Computed values

| Crystal | Symmetry | Method | Remark | Result |
|---|---|---|---|---|
| CaSn2O3 | Pnma | SevenNet-0+D3(BJ) (machine-learned potential) | - | cell volume (24 atoms) 442.4 Å³ |
| Be2VN3 | Cc | r2SCAN meta-GGA | - | unit cell volume 206.6 Å³; number of atoms in the cell 24; volume per atom 8.610 Å³ |
| Sr3NiCu2 | P-3m1 | r2SCAN meta-GGA | - | unit cell volume 364.3 Å³; number of atoms in the cell 12 |
| CuPtNiAl$_3$ | P4mm | DFT (PBEsol) | - | unit cell volume 78.04 Å³; number of formula units Z 1 |
| A-type Y$_2$O$_3$ | P$\bar{3}$m1 | DFT (PBE) | - | unit cell volume (5 atoms) 68.33 Å³; volume per atom 13.67 Å³ |
| Rb$_5$I$_4$Br | P$\bar{6}$m2 | r2SCAN+rVV10 | - | cell volume V 468.9 Å³; number of formula units Z 1 |
| FeIn$_3$ | P4$_2$/mnm | r2SCAN meta-GGA | - | unit cell volume (Z = 4) 333.8 Å³ |
| Ti$_4$MoNi$_3$ | Cmcm | r2SCAN meta-GGA | - | cell volume V (64 atoms) 893.4 Å³ |
| V$_2$RuCoSi$_2$ | R$\bar{3}$m | SevenNet-0 (machine-learned potential) | - | unit-cell volume (hexagonal axes) 262.4 Å³; number of atoms in the cell 18 |
| HgCdTeS | I212121 | r2SCAN+rVV10 | - | conventional cell volume 474.2 Å³; number of atoms in the cell 16 |
| RaIrPtSe$_5$O | P1 | r2SCAN meta-GGA | - | unit cell volume 232.5 Å³; number of atoms in the cell 9 |
| AuZn | R$\bar{3}$m | SevenNet-l3i5 (machine-learned potential) | doubtful: it relaxed to a cell whose proportions differ from the given one's by over 8% | volume of the conventional unit cell (hexagonal axes, Z = 3) 102.1 Å³ |
| SnGe | P6$_3$mc | PET-OMAD-S (machine-learned potential) | - | cell volume 114.0 Å³; number of formula units Z 2 |
| In$_3$GaTe$_4$ | I$\bar{4}$2m | MACE-MPA-0 (machine-learned potential) | - | unit-cell volume 523.6 Å³; number of formula units Z 2 |
| Cd$_3$MgCo$_2$O$_6$ | P31m | r2SCAN+rVV10 | not the ground state | volume of the conventional unit cell 165.3 Å³; number of atoms in the cell 12; volume per atom 13.77 Å³ |
| ZrTaGa$_4$ | Pmma | r2SCAN meta-GGA | - | unit cell volume (12 atoms) 201.4 Å³ |